Calculated properties

orthorhombic ScBiSe₃ [Pnma] / HSE06 / net magnetic moment μ: 0.00 μB per atom
monoclinic Zn₂P₂S₆ (zinc hexathiohypodiphosphate) [C2/m], n-type conduction / r2SCAN+SOC / thermoelectric power at 900 K and a carrier density of 1e+18 cm⁻³: -632 μV/K / thermoelectric power at 900 K and a carrier density of 1e+19 cm⁻³: -438 μV/K / thermoelectric power at 900 K and a carrier density of 1e+20 cm⁻³: -272 μV/K / thermoelectric power at 900 K and a carrier density of 1e+21 cm⁻³: -162 μV/K
tetragonal Sr₅Br₈Cl₂ [P4/n] / r2SCAN+rVV10 / linear pressure coefficient of E_g: -70.7 meV/GPa / calculated change in band gap per unit volumetric strain: 2.15 eV / bulk modulus: 30.4 GPa
Hg3BeS4 [I-42m], element: Hg / r2SCAN, harmonic / r2SCAN frequency of the lowest optical mode at Γ (negative values denote imaginary frequencies): 28 cm⁻¹ / highest q = 0 phonon frequency from the analytic part of the r2SCAN dynamical matrix: 490 cm⁻¹ / lowest r2SCAN vibrational frequency among modes that double the unit cell (negative for an imaginary mode): 22 cm⁻¹ / max. imag. phonon freq. (r2SCAN, listed as negative, 0 if none): 0 cm⁻¹ / maximum phonon frequency (r2SCAN): 513 cm⁻¹ / average phonon frequency ⟨ω⟩ calculated with r2SCAN: 202 cm⁻¹
hexagonal OsBa₃N₃ [P6₃/m] / r²SCAN / 5p orbital population per Ba atom (occupied states): 6.0 / occupied Ba 5p band centre relative to the VBM: -13.70 eV / 5d orbital population per Os atom (occupied states): 5.9 / occupied Os 5d band centre relative to the VBM: -4.18 eV / 2p orbital population per N atom (occupied states): 4.3 / occupied N 2p band centre relative to the VBM: -3.68 eV
tetragonal MgAgAsO₄ [I-4] / r²SCAN / nearest-neighbour bond length d(As–O): 1.69 Å / nearest-neighbour bond length d(Mg–O): 1.95 Å / nearest-neighbour bond length d(Ag–O): 2.40 Å
Rb2As2P [Fmmm] / r2SCAN+rVV10 shifted to the HSE06 gap / calculated optical absorption onset relative to E_g: 0.38 eV / direct absorption onset at α = 10 μm⁻¹: 1.72 eV / ideal PCE at 0.5 μm absorber thickness (direct transitions only): 22.7 %
orthorhombic Pt₃Ta₂Se₈ [Pbam], vanadium substituting for tantalum / r2SCAN with HSE06 band edges / unpaired electron number in the q = 0 state: 0.00 / unpaired electron number in the q = -1 state: 1